tetragonal Cd<sub>2</sub>TeS (I-42d) by r2SCAN+rVV10 => 1D u<sub>rms</sub>(Cd) at 0 K 0.048 angstrom, 1D u<sub>rms</sub>(Te) at 0 K 0.042 angstrom, 1D u<sub>rms</sub>(S) at 0 K 0.054 angstrom
Ca2Co3O8 (P-1) by r2SCAN+U => elastic stiffness constant C<sub>24</sub> 7.2 GPa, elastic stiffness constant C<sub>25</sub> 14.1 GPa, elastic stiffness constant C<sub>26</sub> 1.8 GPa, elastic stiffness constant C<sub>34</sub> 9.7 GPa, elastic stiffness constant C<sub>35</sub> 7.8 GPa, elastic stiffness constant C<sub>36</sub> -4.6 GPa
Cs3PmU2S6 (C2/m) by r2SCAN+rVV10 => E<sub>hull</sub> 0.0 meV/atom, density 5.53 g cm⁻³, net magnetic moment excluding 4f moments 6 μB per formula unit, energy of formation including the spin-orbit interaction -1.873 eV atom⁻¹
In8Sb (I4/mmm) by r2SCAN => avg. Bader vol. (In) 26.3 Å^3, avg. Bader vol. (Sb) 31.5 Å^3
MgPd3Al2 (P4/mmm) by r2SCAN => CIELAB lightness 83, a* value 4, CIELAB yellow-blue coordinate b* 33, CIE 1976 a,b chroma 33
SrTiN<sub>2</sub>(001)/calcium sulfide (100) interface by r2SCAN+rVV10 => ideal work of separation (W<sub>sep</sub>) 1.46 J m⁻², minimum interfacial distance 2.61 angstrom, interface dipole barrier -1.70 eV
Pt(HF2)F4 (C2/m) by r2SCAN+rVV10 => E<sub>hull</sub> 4 meV/atom, E<sub>coh</sub> per atom 3.14 eV atom⁻¹, density 5.37 g cm⁻³, energy of formation including the spin-orbit interaction -1.442 eV atom⁻¹
eta-Ni<sub>2</sub>Ti<sub>4</sub>O by r2SCAN+D3 => aggregate shear modulus 102 GPa, isotropic Young's modulus 259 GPa, isotropic transverse contraction ratio 0.272, stiffness matrix element C11 322 GPa, stiffness matrix element C12 124 GPa, stiffness matrix element C13 124 GPa [experiment: Ni2Ti4O (phase not stated): Young's modulus = 261.9 GPa (reaction phase in brazed joint, nanoindentation)]
tetragonal Ga<sub>2</sub>Ru<sub>2</sub>SrB (P4/mmm) by r2SCAN => Im ε<sub>inter</sub> at ħω = 0.5 eV 13, Im ε<sub>inter</sub> at ħω = 0.75 eV 20, Im ε<sub>inter</sub> at ħω = 1 eV 26, Im ε<sub>inter</sub> at ħω = 1.25 eV 15, Im ε<sub>inter</sub> at ħω = 1.5 eV 9.8, Im ε<sub>inter</sub> at ħω = 2 eV 12
Ba2Pt4CuIn3 (P-4m2) by r2SCAN => formation energy per atom -0.66 eV atom⁻¹
monoclinic AmK<sub>2</sub>Cl<sub>6</sub> (P2<sub>1</sub>/c) by r2SCAN+rVV10 => avg. Bader vol. (K) 20.9 Å^3, avg. Bader vol. (Am) 17.6 Å^3, avg. Bader vol. (Cl) 33.9 Å^3
triclinic Hf<sub>15</sub>CaO<sub>31</sub> (P1) by HSE06 => theoretical E<sub>gap</sub> 5.01 eV
K2SO4 (Pnma) by r2SCAN0 => formation energy per atom -2.07 eV atom⁻¹ [experiment: formation enthalpy = -1438 kJ/mol (orthorhombic)]
tetragonal RuSnMnO<sub>6</sub> (P4<sub>2</sub>nm) by r2SCAN+U shifted to the HSE06 gap => n(E ⊥ c) at 589 nm 3.45, refractive index n in the crystallographic c direction at λ = 589 nm 3.99
HfNi2Si2 (Fmmm) by r2SCAN => density of states within about 0.4 eV of the Fermi energy 0.529 states/eV per atom
monoclinic GaAgTeSe (Cc), point defect Ga<sub>Ag</sub>, growth conditions most conducive to defect formation by r2SCAN+rVV10 with HSE06 band edges (remark: further charges may be stable) => formation energy with the Fermi level at midgap 1.32 eV
orthorhombic Bi<sub>2</sub>Sc<sub>5</sub> (Pnma) by PBEsol => density 6.18 g cm⁻³, signed distance to the hull of all other phases (positive above) 212 meV/atom, density of states at the Fermi energy 0.97 per eV per atom
orthorhombic hafnium monoboride (Cmcm), spin-orbit: if heavy by Ziman's formula (on r2SCAN's electron-phonon coupling, with PBEsol's spin-orbit correction) => temperature coefficient of resistivity (TCR) due to electron-phonon scattering at 300 K 0.418 % per K
La6In2ON (Fm-3m) by r2SCAN+rVV10 => avg. Bader vol. (La) 25.3 Å^3, avg. Bader vol. (In) 42.3 Å^3, avg. Bader vol. (O) 12.9 Å^3, avg. Bader vol. (N) 14.3 Å^3
orthorhombic Ni<sub>6</sub>NbTi<sub>5</sub> (Immm) by PBEsol => lowest zone-center optical phonon frequency (negative if imaginary) 65.87 cm-1
monoclinic Pt<sub>4</sub>Ge<sub>3</sub>Si (Pm) by r2SCAN => average net Bader charge per Pt atom -0.76 e, average net Bader charge per Ge atom 0.62 e, average net Bader charge per Si atom 1.18 e
Ti4Cr (I4/m) by HSE06 (remark: without LO-TO splitting) => ω<sub>max</sub>(Γ) 302 cm-1
cubic Mn<sub>21</sub>W<sub>2</sub>C<sub>6</sub> (Fm-3m) by r2SCAN => avg. Bader vol. (W) 16.4 Å^3, avg. Bader vol. (Mn) 10.2 Å^3, avg. Bader vol. (C) 9.5 Å^3
orthorhombic Mg<sub>2</sub>CaS<sub>3</sub> (Immm) by r2SCAN => formation energy per atom -1.90 eV atom⁻¹